Simulation summary

* hexagonal TaTi₂Sc₇N₁₀ (P6₃/mmc, hexagonal): r2SCAN, from the optical spectrum intraband plasma frequency 3.10 eV
* CuSe2 (Pnnm): r2SCAN, from the optical spectrum intraband plasma frequency 4.75 eV [observed: CuSe2 (phase not stated): plasma energy 5.4 eV (approximate, free-carrier part with interband transitions removed, reflectivity Drude-oscillator fit)]
* trigonal Bi₆Ba₅O₁₈ (P321, trigonal): r2SCAN, from the optical spectrum intraband plasma frequency 3.60 eV
* Li63Al8N8 (P3m1), wavelength: 800, thickness: 10: r2SCAN, from the optical spectrum intraband plasma frequency 5.13 eV